First-principles data

Sn2HgSr4 (R-3m) | r2SCAN shifted to the HSE06 gap + SOC | calculated offset of the absorption onset above the band gap 0.52 eV | direct absorption edge (α = 10 μm⁻¹) 1.02 eV | optical absorption coefficient for vertical transitions at a wavelength of 589 nm 67 per μm | theoretical maximum power conversion efficiency of a 0.5 μm thick solar cell from direct absorption 3.4 %
P2Se (P21/m) | r2SCAN+rVV10 shifted to the HSE06 gap | calculated offset of the absorption onset above the band gap 0.28 eV | direct absorption edge (α = 10 μm⁻¹) 1.00 eV | optical absorption coefficient for vertical transitions at a wavelength of 589 nm 30 per μm | theoretical maximum power conversion efficiency of a 0.5 μm thick solar cell from direct absorption 17.3 %
HfAg2RbF8 (C2/m) | r2SCAN shifted to the HSE06 gap | calculated offset of the absorption onset above the band gap 0.00 eV | direct absorption edge (α = 10 μm⁻¹) 1.02 eV | optical absorption coefficient for vertical transitions at a wavelength of 589 nm 0.091 per μm | theoretical maximum power conversion efficiency of a 0.5 μm thick solar cell from direct absorption 13.7 %
Ba2Sr4N3I3 (P-3m1) | r2SCAN+rVV10 shifted to the HSE06 gap | calculated offset of the absorption onset above the band gap 0.80 eV | direct absorption edge (α = 10 μm⁻¹) 3.12 eV | optical absorption coefficient for vertical transitions at a wavelength of 589 nm 0.27 per μm | theoretical maximum power conversion efficiency of a 0.5 μm thick solar cell from direct absorption 10.3 %
PtBa3Se2 (Immm) | r2SCAN+rVV10 shifted to the HSE06 gap | calculated offset of the absorption onset above the band gap 0.06 eV | direct absorption edge (α = 10 μm⁻¹) 2.86 eV | optical absorption coefficient for vertical transitions at a wavelength of 589 nm 0.00 per μm | theoretical maximum power conversion efficiency of a 0.5 μm thick solar cell from direct absorption 8.7 %
Bi2ScSr2 (Ibam) | r2SCAN+rVV10 shifted to the HSE06 gap | calculated offset of the absorption onset above the band gap 0.32 eV | direct absorption edge (α = 10 μm⁻¹) 1.35 eV | optical absorption coefficient for vertical transitions at a wavelength of 589 nm 14 per μm | theoretical maximum power conversion efficiency of a 0.5 μm thick solar cell from direct absorption 12.1 %
Bi2Te2BrCl (P3m1) | r2SCAN+rVV10 shifted to the HSE06 gap | calculated offset of the absorption onset above the band gap 0.31 eV | direct absorption edge (α = 10 μm⁻¹) 2.61 eV | optical absorption coefficient for vertical transitions at a wavelength of 589 nm 1.1 per μm | theoretical maximum power conversion efficiency of a 0.5 μm thick solar cell from direct absorption 20.3 %
CuCa2Li7N4 (Imm2) | r2SCAN shifted to the HSE06 gap | calculated offset of the absorption onset above the band gap 0.25 eV | direct absorption edge (α = 10 μm⁻¹) 2.76 eV | optical absorption coefficient for vertical transitions at a wavelength of 589 nm 5.9 per μm | theoretical maximum power conversion efficiency of a 0.5 μm thick solar cell from direct absorption 24.5 %
Mo2LiNa3O6 (P-1) | r2SCAN+U shifted to the HSE06 gap | calculated offset of the absorption onset above the band gap 0.30 eV | direct absorption edge (α = 10 μm⁻¹) 3.90 eV | optical absorption coefficient for vertical transitions at a wavelength of 589 nm 0.68 per μm | theoretical maximum power conversion efficiency of a 0.5 μm thick solar cell from direct absorption 11.3 %
AuAsAt (P-1) | r2SCAN+rVV10 shifted to the HSE06 gap | calculated offset of the absorption onset above the band gap 0.37 eV | direct absorption edge (α = 10 μm⁻¹) 1.54 eV | optical absorption coefficient for vertical transitions at a wavelength of 589 nm 28 per μm | theoretical maximum power conversion efficiency of a 0.5 μm thick solar cell from direct absorption 19.9 %
Ca5As3F (I4/mcm) | r2SCAN shifted to the HSE06 gap | calculated offset of the absorption onset above the band gap 0.16 eV | direct absorption edge (α = 10 μm⁻¹) 2.21 eV | optical absorption coefficient for vertical transitions at a wavelength of 589 nm 6.5 per μm | theoretical maximum power conversion efficiency of a 0.5 μm thick solar cell from direct absorption 27.6 %
Cs2Te2 (Pbam) | r2SCAN+rVV10 shifted to the HSE06 gap | calculated offset of the absorption onset above the band gap 0.41 eV | direct absorption edge (α = 10 μm⁻¹) 2.36 eV | optical absorption coefficient for vertical transitions at a wavelength of 589 nm 0.13 per μm | theoretical maximum power conversion efficiency of a 0.5 μm thick solar cell from direct absorption 14.4 %
Pd2Se3 (Cmcm) | r2SCAN+rVV10 shifted to the HSE06 gap | calculated offset of the absorption onset above the band gap 0.46 eV | direct absorption edge (α = 10 μm⁻¹) 1.72 eV | optical absorption coefficient for vertical transitions at a wavelength of 589 nm 24 per μm | theoretical maximum power conversion efficiency of a 0.5 μm thick solar cell from direct absorption 19.9 %
Ga2CuAgTe2Se2 (C2) | r2SCAN+rVV10 shifted to the HSE06 gap | calculated offset of the absorption onset above the band gap 0.06 eV | direct absorption edge (α = 10 μm⁻¹) 2.24 eV | optical absorption coefficient for vertical transitions at a wavelength of 589 nm 7.2 per μm | theoretical maximum power conversion efficiency of a 0.5 μm thick solar cell from direct absorption 30.9 %
Ti2LaSr3O8 (P1) | r2SCAN+U shifted to the HSE06 gap | calculated offset of the absorption onset above the band gap 0.23 eV | direct absorption edge (α = 10 μm⁻¹) 1.74 eV | theoretical maximum power conversion efficiency of a 0.5 μm thick solar cell from direct absorption 23.2 %
MnCuLiCl6 (P4_2nm) | r2SCAN+U shifted to the HSE06 gap | calculated offset of the absorption onset above the band gap 0.09 eV | direct absorption edge (α = 10 μm⁻¹) 2.24 eV | optical absorption coefficient for vertical transitions at a wavelength of 589 nm 0.00 per μm | theoretical maximum power conversion efficiency of a 0.5 μm thick solar cell from direct absorption 16.8 %
TiRhLi4O6 (C2) | r2SCAN shifted to the HSE06 gap | calculated offset of the absorption onset above the band gap 0.00 eV | direct absorption edge (α = 10 μm⁻¹) 1.92 eV | theoretical maximum power conversion efficiency of a 0.5 μm thick solar cell from direct absorption 24.2 %
K5US5 (C2/m) | r2SCAN+rVV10 shifted to the HSE06 gap | calculated offset of the absorption onset above the band gap 0.41 eV | direct absorption edge (α = 10 μm⁻¹) 3.17 eV | optical absorption coefficient for vertical transitions at a wavelength of 589 nm 0.00 per μm | theoretical maximum power conversion efficiency of a 0.5 μm thick solar cell from direct absorption 3.8 %
CeOBr2 (P2_1/m) | r2SCAN+rVV10 shifted to the HSE06 gap | calculated offset of the absorption onset above the band gap 0.02 eV | direct absorption edge (α = 10 μm⁻¹) 2.31 eV | optical absorption coefficient for vertical transitions at a wavelength of 589 nm 0.00 per μm | theoretical maximum power conversion efficiency of a 0.5 μm thick solar cell from direct absorption 17.4 %
K3Bi (tripotassium bismuthide) (P6_3cm) | r2SCAN+rVV10 shifted to the HSE06 gap | calculated offset of the absorption onset above the band gap 0.09 eV | direct absorption edge (α = 10 μm⁻¹) 1.77 eV | optical absorption coefficient for vertical transitions at a wavelength of 589 nm 36 per μm | theoretical maximum power conversion efficiency of a 0.5 μm thick solar cell from direct absorption 15.2 %
TiH2Br3 (P63/mmc) | r2SCAN+U+rVV10 shifted to the HSE06 gap | calculated offset of the absorption onset above the band gap 1.19 eV | direct absorption edge (α = 10 μm⁻¹) 3.76 eV | optical absorption coefficient for vertical transitions at a wavelength of 589 nm 0.00 per μm | theoretical maximum power conversion efficiency of a 0.5 μm thick solar cell from direct absorption 4.2 %
SrMg14VO16 (Pmmm) | r2SCAN+U shifted to the HSE06 gap | calculated offset of the absorption onset above the band gap 2.50 eV | direct absorption edge (α = 10 μm⁻¹) 6.29 eV | optical absorption coefficient for vertical transitions at a wavelength of 589 nm 0.00 per μm | theoretical maximum power conversion efficiency of a 0.5 μm thick solar cell from direct absorption 0.4 %
MnCoTlS3 (P2_1/m) | r2SCAN shifted to the HSE06 gap | calculated offset of the absorption onset above the band gap 0.59 eV | direct absorption edge (α = 10 μm⁻¹) 1.53 eV | optical absorption coefficient for vertical transitions at a wavelength of 589 nm 7.8 per μm | theoretical maximum power conversion efficiency of a 0.5 μm thick solar cell from direct absorption 14.8 %
PbWF5 (C2/c) | r2SCAN+U shifted to the HSE06 gap | calculated offset of the absorption onset above the band gap 0.68 eV | direct absorption edge (α = 10 μm⁻¹) 5.67 eV | optical absorption coefficient for vertical transitions at a wavelength of 589 nm 0.00 per μm | theoretical maximum power conversion efficiency of a 0.5 μm thick solar cell from direct absorption 2.9 %
In2K2Sb2O (C2/m) | r2SCAN+rVV10 shifted to the HSE06 gap | calculated offset of the absorption onset above the band gap 0.42 eV | direct absorption edge (α = 10 μm⁻¹) 2.18 eV | optical absorption coefficient for vertical transitions at a wavelength of 589 nm 6.9 per μm | theoretical maximum power conversion efficiency of a 0.5 μm thick solar cell from direct absorption 23.5 %
ZnHgTe2 (R3m) | r2SCAN+rVV10 shifted to the HSE06 gap | calculated offset of the absorption onset above the band gap 0.05 eV | direct absorption edge (α = 10 μm⁻¹) 2.23 eV | optical absorption coefficient for vertical transitions at a wavelength of 589 nm 8.4 per μm | theoretical maximum power conversion efficiency of a 0.5 μm thick solar cell from direct absorption 25.9 %
K2VAs2 (Ibam) | r2SCAN+rVV10 shifted to the HSE06 gap | calculated offset of the absorption onset above the band gap 0.00 eV | direct absorption edge (α = 10 μm⁻¹) 0.87 eV | optical absorption coefficient for vertical transitions at a wavelength of 589 nm 2.9 per μm | theoretical maximum power conversion efficiency of a 0.5 μm thick solar cell from direct absorption 25.8 %
Pu2CdO8 (C2/m) | r2SCAN shifted to the HSE06 gap | calculated offset of the absorption onset above the band gap 0.08 eV | direct absorption edge (α = 10 μm⁻¹) 2.94 eV | optical absorption coefficient for vertical transitions at a wavelength of 589 nm 0.00 per μm | theoretical maximum power conversion efficiency of a 0.5 μm thick solar cell from direct absorption 10.7 %
UTiBr6 (C2/m) | r2SCAN+U+rVV10 shifted to the HSE06 gap | calculated offset of the absorption onset above the band gap 0.03 eV | direct absorption edge (α = 10 μm⁻¹) 1.25 eV | theoretical maximum power conversion efficiency of a 0.5 μm thick solar cell from direct absorption 23.9 %
Ca4Sb2S (I4/mmm) | r2SCAN+rVV10 shifted to the HSE06 gap | calculated offset of the absorption onset above the band gap 0.58 eV | direct absorption edge (α = 10 μm⁻¹) 2.36 eV | optical absorption coefficient for vertical transitions at a wavelength of 589 nm 2.5 per μm | theoretical maximum power conversion efficiency of a 0.5 μm thick solar cell from direct absorption 14.9 %
Sr3CaTe4 (Cmmm) | r2SCAN shifted to the HSE06 gap + SOC | calculated offset of the absorption onset above the band gap 0.83 eV | direct absorption edge (α = 10 μm⁻¹) 3.31 eV | optical absorption coefficient for vertical transitions at a wavelength of 589 nm 0.00 per μm | theoretical maximum power conversion efficiency of a 0.5 μm thick solar cell from direct absorption 3.8 %
AlMnSi (Pnma) | r2SCAN shifted to the HSE06 gap | calculated offset of the absorption onset above the band gap 0.50 eV | direct absorption edge (α = 10 μm⁻¹) 2.71 eV | optical absorption coefficient for vertical transitions at a wavelength of 589 nm 0.00 per μm | theoretical maximum power conversion efficiency of a 0.5 μm thick solar cell from direct absorption 11.1 %